DFT results

Task: estimate the r2SCAN-L result for tetragonal FeBe3 (space group P4/mmm) (remark: not the ground state; doubtful: it relaxed to a cell whose proportions differ from the given one's by over 8%).
Answer: magnetic moment per atom 0.00 μB per atom

Task: estimate the DFT (r2SCAN) result for tetragonal FeRh5Ir2 (space group I4/mmm).
Answer: magnetic moment per atom 0.00 μB per atom